Simulation summary

According to PET-OMat-S (machine-learned potential), BaInIrTi [#216] (remark: doubtful: the cell is unstable against strain in DFT) has a C11 of 93.59 GPa, a C12 of 73.65 GPa and a C44 of -163.2 GPa. According to r2SCAN meta-GGA, Al₄Nb [#87] (remark: doubtful: the cell is unstable against strain in DFT) has a C11 of 114.6 GPa, a C12 of 155.2 GPa, a C13 of 80.68 GPa, a C33 of 193.8 GPa and a C44 of 63.64 GPa. At the MACE-MPA-0+D3(BJ) (machine-learned potential) level, COSe [R3m] (on the lattice of COS) shows a C11 of 15.38 GPa, a C12 of 12.45 GPa, a C13 of 6.47 GPa, a C33 of 27.39 GPa and a C44 of -0.22 GPa. At the SevenNet-0 (machine-learned potential) level, Cr₃Ir [#221] shows a C11 of 170.4 GPa, a C12 of 192.0 GPa and a C44 of 53.78 GPa. According to DFT (PBEsol), Ti2Ir [I4/mcm] (remark: doubtful: the cell is unstable against strain in DFT) has a C11 of 177.8 GPa, a C12 of 199.3 GPa, a C13 of 83.26 GPa, a C33 of 282.3 GPa and a C44 of 40.34 GPa. According to HSE06 hybrid DFT, Cu₂LaSn₃ [#191] has a C11 of 94.99 GPa, a C12 of 60.03 GPa, a C13 of 39.10 GPa, a C33 of 141.9 GPa and a C44 of -2.12 GPa. According to DFT (PBEsol), F₆HgNa₃ [#146] has a C11 of 52.91 GPa, a C12 of 46.92 GPa, a C13 of 29.86 GPa, a C33 of 48.18 GPa and a C44 of 7.04 GPa. At the SG4 level, ClLa₃O₄ [#123] (remark: doubtful: the cell is unstable against strain in DFT) shows a C11 of 147.1 GPa, a C12 of 46.68 GPa, a C13 of 17.05 GPa, a C33 of 66.77 GPa and a C44 of -7.92 GPa. At the HSE06 hybrid DFT level, AlCuMo₂ [#123] (remark: doubtful: the cell is unstable against strain in DFT) shows a C11 of 230.9 GPa, a C12 of 276.5 GPa, a C13 of 122.8 GPa, a C33 of 311.6 GPa and a C44 of 118.5 GPa. At the SevenNet-l3i5 (machine-learned potential) level, Ca2CuO2F2 [I4/mmm] (remark: doubtful: the cell is unstable against strain in DFT) shows a C11 of 180.4 GPa, a C12 of 61.72 GPa, a C13 of 48.52 GPa, a C33 of 185.3 GPa and a C44 of -52.51 GPa. At the DFT (PBEsol) level, Ga2Sb4N3P3 [P3m1] (remark: doubtful: the cell is unstable against strain in DFT) shows a C11 of 84.22 GPa, a C12 of 66.47 GPa, a C13 of 16.90 GPa, a C33 of 55.21 GPa and a C44 of -48.22 GPa.